Calculated properties

Ga5AlP6 (Pm) | PET-OMat-S (machine-learned potential) | conventional cell volume: 250.4 Å³ | number of formula units Z: 1
yttrium copper tin sulfide YCuSnS3 (Ama2, #40) | CAM-B3LYP | conventional cell volume (Z = 4): 554.0 Å³
intermetallic Y3PdHg2 (P-3m1, #164) | LDA | conventional cell volume (6 atoms): 135.6 Å³
intermetallic RbIn4 (I4/mmm, #139) | r2SCAN | conventional cell volume (Z = 2): 309.7 Å³